Computed values

Crystal & Symmetry & Theory & Result \\
\hline
Hf$_2$GeS$_4$Se$_2$ & Cm, No. 8 & rVV10 & volume of the conventional unit cell (Z = 2) 429.7 Å³; volume per atom 23.87 Å³ \\
Cs$_2$Cu$_2$TiS$_4$ & P4$_2$/mcm, No. 132 & PBE & volume of the conventional unit cell 456.8 Å³; number of atoms in the cell 18 \\
PdHg$_6$ & R$\bar{3}$m, No. 166 & PBEsol & volume of the conventional unit cell (hexagonal axes) 569.1 Å³; number of formula units Z 3; volume per atom 27.10 Å³ \\
SnTiFe$_2$H$_2$ & Amm2, No. 38 & MACE-MPA-0 (machine-learned potential) & volume of the conventional unit cell (Z = 2) 126.0 Å³; volume per atom 10.50 Å³ \\
strontium phosphide (Sr$_3$P$_2$) & R$\bar{3}$, No. 148 & HSE06 & volume of the conventional unit cell (hexagonal axes) 2154 Å³; number of formula units Z 12; volume per atom 35.90 Å³ \\
Cd$_2$SeTe & P$\bar{6}$m2, No. 187 & PBE & volume of the conventional unit cell 106.5 Å³; number of formula units Z 1 \\
magnesium iodide (MgI$_2$) & P4$_2$/nmc, No. 137 & r2SCAN+rVV10 & volume of the conventional unit cell (6 atoms) 239.8 Å³ \\
Zn$_5$SeS$_4$ & I$\bar{4}$m2, No. 119 & r2SCAN+rVV10 & volume of the conventional unit cell 398.6 Å³; number of formula units Z 2 \\
Ge$_5$Te$_2$ & P$\bar{4}$m2, No. 115 & r2SCAN+rVV10 & volume of the conventional unit cell (Z = 1) 190.0 Å³; volume per atom 27.14 Å³ \\
Cr4Nb9S16 & C2 & r2SCAN & volume of the conventional unit cell (Z = 2) 998.8 Å³ \\
Li$_2$SrNb$_2$O$_7$ & I4/mmm, No. 139 & AM05 & volume of the conventional unit cell 285.3 Å³; number of formula units Z 2 \\
Ta$_6$CuPd$_3$ & Amm2, No. 38 & PET-MAD-S 1.6 (machine-learned potential) & volume of the conventional unit cell (Z = 2) 329.0 Å³; volume per atom 16.45 Å³ \\
TiWCAs & P$\bar{6}$m2, No. 187 & HSE06 & volume of the conventional unit cell (Z = 2) 103.6 Å³ \\
beta-TiIr & Pm$\bar{3}$m, No. 221 & SevenNet-0 (machine-learned potential) & volume of the conventional unit cell 30.42 Å³; number of atoms in the cell 2 \\
La$_6$LuSe$_8$ & Fm$\bar{3}$m, No. 225 & HSE06 & volume of the conventional unit cell 1766 Å³; number of atoms in the cell 60 \\
K$_3$IrO$_4$ & I4/mmm, No. 139 & r2SCAN & volume of the conventional unit cell 280.8 Å³; number of atoms in the cell 16 \\
GaB$_2$P$_2$Sb & P3m1, No. 156 & PBEsol+D3(BJ) & volume of the conventional unit cell (Z = 1) 97.12 Å³ \\
TaO$_2$(OCN) & Pc, No. 7 & rev-vdW-DF2 & volume of the conventional unit cell (Z = 2) 179.6 Å³; volume per atom 14.97 Å³ \\
cubic cadmium fluoride & - & PET-OMATPES (a learned potential that was trained on r2SCAN), at its own relaxed structure and not DFT's & volume of the conventional unit cell 157.6 Å³; number of formula units Z 4 \\
Cr3MoN2 & Imm2 & MACE-MPA-0 (machine-learned potential) & volume of the conventional unit cell (12 atoms) 123.5 Å³ \\
CaMgNi$_2$N$_2$ & P$\bar{4}$m2, No. 115 & r2SCAN & volume of the conventional unit cell 79.50 Å³; number of formula units Z 1; volume per atom 13.25 Å³ \\
Hf$_2$AsTe$_2$ & R$\bar{3}$m, No. 166 & r2SCAN+rVV10 & volume of the conventional unit cell (hexagonal axes, Z = 3) 386.7 Å³; volume per atom 25.78 Å³ \\
Cd2HgSSe2 & P3m1 & N12 & volume of the conventional unit cell (6 atoms) 165.3 Å³; volume per atom 27.55 Å³ \\
MgTa$_2$N$_4$ & Fd$\bar{3}$m, No. 227 & HSEsol & volume of the conventional unit cell (Z = 8) 665.3 Å³ \\